Calculated properties

Compound	Space group	Method	Remark	Result
TaNbSn	I4/mmm, No. 139	DFT-r2SCAN	-	magnetic moment 0.00 μB per formula unit
Ag7AuAl8O16	P-6m2, No. 187	DFT-HSE06	-	total magnetic moment per formula unit 0.00 μB
RbAuO	I4/mmm, No. 139	DFT-HSE06	-	total magnetic moment 0.00 μB per formula unit
O3-lithium chromite	-	r2SCAN+U	-	total magnetic moment 0.00 μB/formula unit
Nb4H3Se2S6	P-6m2, No. 187	r2SCAN+rVV10	the magnetic order is undecided	magnetic moment per formula unit 0.82 μB
TcMn6Ir6	P4/m	DFT-r2SCAN	-	net magnetic moment 0.00 μB per formula unit
MnFeGe	P-3m1, No. 164	DFT-r2SCAN	-	net moment m per formula unit 1.67 Bohr magnetons
B2 ZrPd	Pm-3m, No. 221	DFT-r2SCAN	-	magnetic moment per formula unit 0.00 μB
AuVP2Se6	P1, No. 1	r2SCAN+rVV10	the magnetic order is undecided	total magnetic moment 2.0 μB per formula unit
Zr15SnO32	P1, No. 1	DFT-r2SCAN	-	net magnetic moment 0.00 μB per formula unit
CoOsIr	P3m1, No. 156	DFT-PBEsol	-	magnetic moment per formula unit 0.08 μB
Cs2KOsO6	Cmcm	DFT-r2SCAN	the magnetic order is undecided	total magnetic moment 1.0 μB per formula unit
Fe3GeS4O	P-6m2, No. 187	DFT-PBE	another spin order may be lower	net moment m per formula unit 11.13 Bohr magnetons
Mn3IrN	R-3m	DFT (LDA)	not the ground state	magnetic moment 6.08 μB per formula unit
CuGaO2	I-4m2	r2SCAN+U	-	net magnetic moment 0.00 μB/formula unit
B2 CoFe	Pm-3m, No. 221	DFT-r2SCAN	-	total magnetic moment per formula unit 4.76 μB
PtAu2O6	Pnnm, No. 58	DFT-r2SCAN	-	total magnetic moment 0.00 μB/formula unit
Mg3Ag3Ga8	Immm, No. 71	DFT-r2SCAN	-	magnetic moment 0.00 μB/formula unit
Ag2CdSiTe3Se	Cm	HSE06+D3	-	net magnetic moment 0.00 μB/formula unit
Na2Sn2S3	Cm, No. 8	r2SCAN+rVV10	-	total spin moment per formula unit 0.00 μB
CaFeNbO5	Cc, No. 9	PBE+U	-	magnetic moment per formula unit 0.00 μB
Na3Au5S4	R-3m, No. 166	DFT-r2SCAN	-	magnetic moment 0.00 μB/formula unit
Ba2CaPb2Sn4	C2/m, No. 12	r2SCAN+rVV10	-	total magnetic moment per formula unit 0.00 μB
Rb2LiCoBr6	P-3m1, No. 164	r2SCAN+rVV10	-	net magnetic moment 0.00 μB/formula unit